Simulation summary

crystal & symmetry & method & remark & result \\
\hline
MgAg2Al & Fm-3m & PET-OMat-S (machine-learned potential) & - & unit cell volume 276.5 Å³; number of atoms in the cell 16 \\
LuCuZnAs2 & P3m1 & PET-MAD-S 1.6 (machine-learned potential) & - & unit cell volume (5 atoms) 93.26 Å³; volume per atom 18.65 Å³ \\
Mn2Cr3GaS8 & R-3m & MACE-MPA-0 (machine-learned potential) & not the ground state & volume of the unit cell (hexagonal axes, Z = 3) 801.6 Å³ \\
Nb2CrFeCo8 & P63mc & DFT (PBE) & - & unit cell volume 295.0 Å³; number of formula units Z 2 \\
tsumoite (bismuth monotelluride) & - & optB86b-vdW & - & cell volume (Z = 6) 416.4 Å³ \\
Sr23LaPaTe7O48 & P-1 & r2SCANh & - & unit-cell volume (Z = 1) 1201 Å³ \\
ThTi2N4 & P21 & r2SCAN meta-GGA & - & volume of the conventional unit cell (14 atoms) 184.5 Å³; volume per atom 13.18 Å³ \\
LiSn & R-3m & r2SCAN meta-GGA & - & volume of the unit cell (hexagonal axes) 290.0 Å³; number of formula units Z 6; volume per atom 24.17 Å³ \\
MgZn3Te4 & P3m1 & DFT-LDA & - & unit cell volume 225.8 Å³; number of atoms in the cell 8 \\
Cs2BaCd2S4 & C2/m & HSE06 hybrid DFT & - & conventional cell volume (18 atoms) 589.9 Å³ \\
Ge2Al2S5 & P-3m1 & r2SCAN+rVV10 & - & unit cell volume 169.1 Å³; number of atoms in the cell 9 \\
Cd2PCl & P3m1 & PET-OMat-S (machine-learned potential) & - & cell volume 117.9 Å³; number of formula units Z 1 \\